Calculated properties

PbSiGe2 (space group Pmm2), -1.5% biaxial strain in the (001) plane; DFT (PBEsol); calculated Eg: 0.00 eV
Cu₇Ag (space group P4/mmm, #123); DFT (r2SCAN); average vibrational frequency of the copper atoms: 162 cm-1; average vibrational frequency of the silver atoms: 139 cm-1
C₂H₁₀N₂O₅ (space group P2₁2₁2, #18), under 8 GPa pressure; r²SCAN+D3(BJ); first-shell C bond distance (max.): 1.252 Å; relative volume variation: -17.61 %
Zr3NiN (space group Cmcm); DFT (r2SCAN); absorption cross section per unit volume of a small sphere in water from 400 to 700 nm: 17 μm²/μm³; absorption cross section per unit volume of a small sphere in water from 700 to 1350 nm: 4.9 μm²/μm³
NiMnTe₄ (space group P2/m, #10); r²SCAN+rVV10; dNN(Ni–Te): 2.58 Å; dNN(Mn–Te): 2.70 Å
LaFe₉Si₄ (space group I4/mcm, #140), neutral V_Fe center, 4d site (0, 0.5, 0), under Fe-rich conditions; DFT (r2SCAN); energy of formation: 1.07 eV
NiVO₄ (space group C2/m, #12); r²SCAN+U (remark: the magnetic order is undecided); maximum local magnetic moment: 1.06 Bohr magnetons; μ0M: 0.17 T; unsigned degree of spin polarisation at EF: 100 %; min(E_non-FM) − EFM: 1.9 meV per magnetic atom
Co₂PuBr₈ (space group C2/m, #12); r²SCAN+U+rVV10; VBM-referenced center of mass of the occupied Br 4p partial DOS: -2.03 eV
BaMgRhGa₂ (space group P4/mmm, #123); DFT (r2SCAN); absolute value of the nuclear quadrupole coupling constant of magnesium: 20.4 MHz; highest pure quadrupole resonance frequency of magnesium: 6.11 MHz; electric field gradient (EFG) Vzz at rhodium nuclei: 1.50 ×10²¹ V/m²; EFG asymmetry parameter η at the Rh site: 0.00; electric field gradient (EFG) Vzz at gallium nuclei: -18.1 ×10²¹ V/m²; EFG asymmetry parameter η at the Ga site: 0.39
Nb₆GaSn (space group Amm2, #38); DFT (r2SCAN); shear modulus: 68.1 GPa; modulus of elasticity in tension: 180 GPa; Poisson coefficient: 0.32; ρ: 8.60 g cm⁻³; bulk modulus −V(∂P/∂V): 168 GPa; universal elastic anisotropy (AU): 0.58
Nb5Ge3 (space group I4/mcm); DFT (r2SCAN); bulk modulus K: 190 GPa
RbAlSe₂ (space group R3̄m, #166); BEEF-vdW; bulk modulus K: 40 GPa
Mg₃In₂S₆ (space group C2/m, #12), (110) face; DFT (r2SCAN); specific surface energy: 0.47 J/m²
Ge₂VO₆ (space group P2₁/c, #14); r²SCAN+U; electric field gradient (EFG) Vzz at vanadium nuclei: 8.94 ×10²¹ V/m²; EFG asymmetry parameter η at the V site: 0.40; absolute value of the nuclear quadrupole coupling constant of vanadium: 11.2 MHz; highest pure quadrupole resonance frequency of vanadium: 2.37 MHz
MgS₂O₇ (space group P1̄, #2), N_O center, Wyckoff site 2i, x = 0.22, y = 0.52, z = 0.86; r²SCAN with HSE06 band edges; number of unpaired electrons per defect of charge 0: 1; number of unpaired electrons per defect of charge -1: 0.00
Mg6NiO8 (space group Fm-3m); r²SCAN+U shifted to the HSE06 gap; energy at which direct absorption first reaches 10 per micrometre: 3.67 eV; direct absorption coefficient at 589 nm: 0.00 per μm; η_max of an ideal 0.5 μm thick solar cell (direct transitions only): 0.9 %
PbCd₄Se₅ (space group I4̄, #82); HSEsol; calculated direct gap Eg,dir: 2.276 eV
CoPaNpS₄ (space group P1̄, #2); DFT (r2SCAN); me* (6° from [001]): 2.7 mₑ; electron effective mass me* at 26° from a: 4.6 mₑ; effective electron mass at 18° to the b* axis: 27 mₑ
LaPd3Al2 (space group Cmcm); DFT (r2SCAN); DOS(EF): 0.50 per eV per atom
Sr₂NdCu₂NbO₈ (space group I4/mcm, #140), (116) face, outermost layer a half layer of O, subsurface 2 O; DFT (r2SCAN) (remark: 4f moments left out); magnetic moment within the atomic spheres of the uppermost Cu atoms: 0.47 Bohr magnetons
K₃NdTm₂S₆ (space group C2/m, #12); r²SCAN+rVV10; dNN(Tm–S): 2.72 Å; dNN(Nd–S): 2.83 Å; dNN(K–S): 3.11 Å
HfSi2Ge3N8 (space group C2/m); DFT (r2SCAN); ρ: 6.710 g cm⁻³; average nearest-neighbor distance: 1.908 Å; lattice constant a: 10.03 Å; b-axis lattice constant: 5.811 Å; c: 5.846 Å; β angle of the conventional unit cell: 124.9 degrees
Ba₄SbAsO (space group Cmcm, #63); r²SCAN+rVV10; average Bader volume of Ba: 29.1 Å^3; average Bader volume of Sb: 57.0 Å^3; average Bader volume of As: 50.2 Å^3; average Bader volume of O: 16.5 Å^3
Ba₃Zr₂TiO₉ (space group P3̄m1, #164); DFT (r2SCAN); hull distance: 3 meV/atom; cohesive energy (E_coh): 6.71 eV atom⁻¹; ρ: 6.17 g cm⁻³
Mg₅Se₄S (space group Immm, #71); DFT (r2SCAN); dν/dP of the highest-wavenumber mode: 4.8 cm-1/GPa; −∂ln ν/∂ln V for the topmost phonon mode: 1.03; lowest Grüneisen parameter among modes from 50 cm-1 upward: 0.1; B0: 69 GPa
VO₂ (space group C2/c, #15); r²SCAN+U; single-axis rms displacement u_rms (V, 0 K): 0.038 Å; single-axis rms displacement u_rms (O, 0 K): 0.057 Å
CsBa₂YCl₈ (space group P2/m, #10); r²SCAN+rVV10; mean Bader effective charge QB of Cs: 0.86 e; mean Bader effective charge QB of Ba: 1.64 e; mean Bader effective charge QB of Y: 2.21 e; mean Bader effective charge QB of Cl: -0.79 e
Ti₃MoC₃ (space group Cmcm, #63); DFT (r2SCAN); current spin polarisation (positive for majority spin): 0.00 %; smallest principal plasma frequency: 2.64 eV; free-carrier plasma frequency along the direction where it is highest: 3.32 eV; ρλ product: 21.9 10⁻¹⁶ Ω m²; resistivity–mean free path product along the most favorable axis: 17.8 10⁻¹⁶ Ω m²; resistivity scaling figure of merit ρ0 × λ (worst axis): 25.7 10⁻¹⁶ Ω m²
ZrPd₁₄In (space group P4/mmm, #123); DFT (r2SCAN); absolute value of the nuclear quadrupole coupling constant of indium: 15.9 MHz; highest pure quadrupole resonance frequency of indium: 2.66 MHz
IrS₂ (space group Pnma, #62), Br_S center, Wyckoff 4c, x = 0.49, y = 0.25, z = 0.72, in the chemical potential limit that most favors the defect; r²SCAN with HSE06 band edges (remark: further charges may be stable); formation energy in the +1 charge state with the Fermi level at the valence band maximum: 0.64 eV; formation energy in the 0 charge state with the Fermi level at the valence band maximum: 1.72 eV
Li₂Pb₂S₃ (space group C2/m, #12); WC; formation energy per atom: -0.86 eV atom⁻¹
Sc3Al2N5 (space group R-3m), +3% biaxial strain in the (0001) plane; SCAN0; calculated Eg: 2.56 eV